Calculated properties

Ge1 Ta2 V3 (R-3m, no. 166) by r²SCAN → energy above the ground-state hull 31 meV per atom, atomization energy per atom 5.91 eV per atom, total density of states (TDOS) at EF 0.84 per eV per atom, bare Sommerfeld coefficient 11.82 mJ/(mol K²), density 10.88 g/cc, formation energy E_f calculated with spin–orbit coupling (SOC) -0.276 eV per atom
Cl1 Mo1 O4 Tm1 (C2/m, no. 12) by r²SCAN → Cv (T = 50 K) 33.6 J/(mol K), Cv (T = 100 K) 76.3 J/(mol K), Cv (T = 200 K) 118.3 J/(mol K), Cv (T = 298 K) 137.2 J/(mol K), Cv (T = 600 K) 161.0 J/(mol K), Cv (T = 1000 K) 169.4 J/(mol K)
Au3 Ge1 Sr1 (P4/nmm, no. 129) by r²SCAN → Cv (T = 50 K) 74.5 J/(mol K), Cv (T = 100 K) 104.5 J/(mol K), Cv (T = 200 K) 118.5 J/(mol K), Cv (T = 298 K) 122.0 J/(mol K), Cv (T = 600 K) 124.0 J/(mol K), Cv (T = 1000 K) 124.5 J/(mol K)
Cu4 Pt1 Sc5 (P4/mmm, no. 123) by r²SCAN → energy above the ground-state hull 20 meV per atom, atomization energy per atom 4.62 eV per atom, total density of states (TDOS) at EF 0.60 per eV per atom, bare Sommerfeld coefficient 14.1 mJ/(mol K²), density 6.54 g/cc, formation energy E_f calculated with spin–orbit coupling (SOC) -0.478 eV per atom
Ba1 In3 Mg2 (Cmcm, no. 63) by r²SCAN → energy above the ground-state hull 91 meV per atom, atomization energy per atom 2.44 eV per atom, total density of states (TDOS) at EF 0.56 per eV per atom, bare Sommerfeld coefficient 7.86 mJ/(mol K²), density 5.09 g/cc
Nb1 S7 Se1 Sn3 (P3m1, no. 156) by PBEsol+DMFT → electronic heat capacity coefficient 8.35 mJ/(mol K²)
Ag1 Ba1 Cr1 Se3 (P2_1/m, no. 11) by r²SCAN → Cv (T = 50 K) 63.0 J/(mol K), Cv (T = 100 K) 111.6 J/(mol K), Cv (T = 200 K) 138.0 J/(mol K), Cv (T = 298 K) 144.0 J/(mol K), Cv (T = 600 K) 148.2 J/(mol K), Cv (T = 1000 K) 149.4 J/(mol K)
K3Ag3As2 (R-3m) by r2SCAN+rVV10 → Cv (T = 50 K) 99.2 J/(mol K), Cv (T = 100 K) 158.4 J/(mol K), Cv (T = 200 K) 187.2 J/(mol K), Cv (T = 298 K) 193.6 J/(mol K), Cv (T = 600 K) 198.4 J/(mol K), Cv (T = 1000 K) 199.2 J/(mol K)